We ran r2SCAN on orthorhombic Ca3Mg4Au4 (Immm) and found that its interband ε2 (3 eV) is 5.2 and its interband ε2 (5 eV) is 4.1.

We ran r²SCAN+U+rVV10 on rhombohedral Mn3CrO8 (R-3m) and found that its net magnetic moment is 0.92 μB per atom.

We ran r2SCAN on ScTi4Pt5 (P4/mmm) and found that its permittivity at 633 nm (ε1) is -6.3 and its permittivity at 633 nm (ε2) is 21.

We ran PBEsol on orthorhombic HfMo (Cmme) and found that its lowest optical phonon at the zone centre (negative if imaginary) is 40.91 cm⁻¹.

When triclinic C16H32Cl2Ga2N2O2 (P-1) is calculated with r²SCAN+SOC, the r2SCAN gap with the coupling is 3.09 eV.

We ran r²SCAN+U on Ni6OF11 (Cm) and found that its distance to the next valence band of its spin is 0.17 eV.

When orthorhombic LaRhO3 (100) on rhombohedral BiFeO3 (11-20) is calculated with r²SCAN+rVV10, the work of separation is 3.07 J/m², the shortest distance across is 1.94 Å and the interface dipole is -0.27 eV.

When KV3O8 (P21/m) is calculated with r2SCAN, the energy above hull is 0.0 meV/atom, the cohesive energy is 5.66 eV/atom and the density is 3.32 g/cm³.